Calculated properties

At the r2SCAN+rVV10 level, Ca2La2Sb2N (I4/mmm) shows a nearest neighbours (Ca–N) of 2.39 Å, a nearest neighbours (La–N) of 2.59 Å and a nearest neighbours (Ca–Sb) of 3.30 Å.
At the r2SCAN level, titanium molybdenum boride (TiMoB4) (Immm) shows a nearest neighbours (B–B) of 1.75 Å, a nearest neighbours (Mo–B) of 2.37 Å and a nearest neighbours (Ti–B) of 2.37 Å.
At the r2SCAN+rVV10 level, ZrRb2TeS2 (Cmcm) shows a nearest neighbours (Zr–S) of 2.52 Å, a nearest neighbours (Zr–Te) of 2.71 Å and a nearest neighbours (Rb–S) of 3.36 Å.
According to r2SCAN+rVV10, ordered SrTe0.5Se0.5 (R-3m) has a nearest neighbours (Sr–Se) of 3.16 Å and a nearest neighbours (Sr–Te) of 3.29 Å.
According to r2SCAN, calcium gadolinium oxide (CaGd2O4) (Cmcm) has a nearest neighbours (Gd–O) of 2.24 Å and a nearest neighbours (Ca–O) of 2.30 Å.
According to r2SCAN, rubidium manganese scandium sulfide (Rb3MnSc2S6) (C2/m) has a nearest neighbours (Mn–S) of 2.44 Å, a nearest neighbours (Sc–S) of 2.56 Å and a nearest neighbours (Rb–S) of 3.21 Å.
According to r2SCAN, ordered Mo3Ge0.75Si0.25 (Pmmm) has a nearest neighbours (Mo–Mo) of 2.44 Å, a nearest neighbours (Mo–Si) of 2.73 Å and a nearest neighbours (Mo–Ge) of 2.75 Å.
At the r2SCAN level, intermetallic ScRhPtCu (Pmmm) shows a nearest neighbours (Pt–Cu) of 2.69 Å and a nearest neighbours (Sc–Rh) of 2.69 Å.
At the r2SCAN+U level, sodium radium uranium oxide (Na2RaU2O7) (I4/mmm) shows a nearest neighbours (U–O) of 2.00 Å, a nearest neighbours (Na–O) of 2.33 Å and a nearest neighbours (Ra–O) of 3.00 Å.
At the r2SCAN level, barium gold silicide (BaAu2Si2) (P4/nmm) shows a nearest neighbours (Au–Si) of 2.58 Å and a nearest neighbours (Ba–Si) of 3.44 Å.
According to r2SCAN, copper scandium sulfide (CuSc6S5) (C2/m) has a nearest neighbours (Cu–Sc) of 2.58 Å and a nearest neighbours (Sc–S) of 2.61 Å.
At the r2SCAN+rVV10 level, RaEuTe2 (R-3m) shows a nearest neighbours (Eu–Te) of 3.32 Å and a nearest neighbours (Ra–Te) of 3.56 Å.
At the r2SCAN level, ordered Sr0.5Ca2.5Mg2 (P4/mmm) shows a nearest neighbours (Ca–Mg) of 3.43 Å and a nearest neighbours (Sr–Sr) of 3.99 Å.
At the r2SCAN level, SrAu3Sn (I4mm) shows a nearest neighbours (Au–Sn) of 2.64 Å and a nearest neighbours (Sr–Au) of 3.45 Å.
According to r2SCAN+U, barium cadmium plutonium oxide (Ba3CdPu2O9) (P321) has a nearest neighbours (Pu–O) of 2.08 Å, a nearest neighbours (Cd–O) of 2.29 Å and a nearest neighbours (Ba–O) of 2.75 Å.
At the r2SCAN+rVV10 level, RbSb2F7 (P21/c) shows a nearest neighbours (Sb–F) of 1.95 Å and a nearest neighbours (Rb–F) of 2.80 Å.
According to r2SCAN, Cr4Ti2Ge3C3 (C2/c) has a nearest neighbours (Cr–C) of 2.02 Å, a nearest neighbours (Ti–C) of 2.11 Å and a nearest neighbours (Cr–Ge) of 2.61 Å.
At the r2SCAN level, VFePt (Cmcm) shows a nearest neighbours (V–Fe) of 2.56 Å and a nearest neighbours (Fe–Pt) of 2.61 Å.
According to r2SCAN, La12Co6Sb (Im-3) has a nearest neighbours (Co–Co) of 2.27 Å, a nearest neighbours (La–Co) of 2.77 Å and a nearest neighbours (La–Sb) of 3.74 Å.
At the r2SCAN level, CsRb2IrF6 (Pmmn) shows a nearest neighbours (Ir–F) of 2.01 Å, a nearest neighbours (Rb–F) of 2.74 Å and a nearest neighbours (Cs–F) of 2.86 Å.
At the r2SCAN+rVV10 level, YCl4 (C2/m) shows a nearest neighbours (Cl–Cl) of 2.00 Å and a nearest neighbours (Y–Cl) of 2.63 Å.
According to r2SCAN+rVV10, C8H8BrClO (P21/c) has a nearest neighbours (C–H) of 1.08 Å, a nearest neighbours (C–O) of 1.36 Å, a nearest neighbours (C–C) of 1.38 Å, a nearest neighbours (C–Cl) of 1.74 Å and a nearest neighbours (C–Br) of 1.97 Å.
At the r2SCAN level, intermetallic Cu2AgAl2 (P4/mbm) shows a nearest neighbours (Cu–Al) of 2.49 Å and a nearest neighbours (Ag–Ag) of 2.74 Å.
According to r2SCAN+rVV10, C12H24MnN6O8 (P-1) has a nearest neighbours (H–O) of 0.98 Å, a nearest neighbours (N–H) of 1.02 Å, a nearest neighbours (H–C) of 1.08 Å, a nearest neighbours (C–O) of 1.25 Å, a nearest neighbours (N–C) of 1.32 Å and a nearest neighbours (Mn–O) of 2.13 Å.